Simulation summary

[DFT (r2SCAN)] ZrMnGa5 [#123]: density ρ = 7.06 g/cc, signed distance to the hull of all other phases (positive above) = 32 meV/atom, energy of cohesion = 3.65 eV atom⁻¹, DOS at the Fermi level = 0.27 per eV per atom